First-principles data

Formula & Space group & Case & experimental value & Functional & Result \\
\hline
Mg₂HgTe₃ & #9 & Hᵢ center, in the growth that favours it most & - & r2SCAN+rVV10 with HSE06 band edges & formation energy with Fermi level at valence band top (charge 0) 2.50 eV; formation energy with Fermi level at valence band top (charge -1) 3.09 eV \\
cubic Laves phase GdIr₂ & - & - & saturation moment per atom = 2.3 μB (MgCu2 type, 0 K) & RPBE & net magnetic moment 2.34 μB/atom \\
Ca₃Ni₃Ga₈ & #71 & - & - & DFT (r2SCAN) & states at the Fermi level 0.35 per eV per atom \\
Y₂Al & #139 & - & - & DFT (r2SCAN) & states at the Fermi level per eV per atom of its element (Y 4d) 0.86; states at the Fermi level per eV per atom of its element (Al 3p) 0.26 \\